Computed values

With DFT (PBEsol), we obtain for CaCuBi (P6$_3$/mmc) (compare: mixture) a volume calculated with the PBEsol functional of 23.97 Å^3/atom and a formation energy calculated with the PBEsol functional of -0.491 eV atom⁻¹.
Calculations on rock-salt HfC (Fm-3m) (compare: elements) with DFT (PBEsol) yield a volume calculated with the PBEsol functional of 12.22 Å^3/atom and a formation energy calculated with the PBEsol functional of -0.995 eV atom⁻¹. In experiments on it, the formation enthalpy is -230.3 kJ/mol (B1, 298 K).
With DFT (PBEsol), we obtain for BeGeP2 (I-42d) (compare: mixture) a volume calculated with the PBEsol functional of 17.25 Å^3/atom and a formation energy calculated with the PBEsol functional of -0.281 eV atom⁻¹.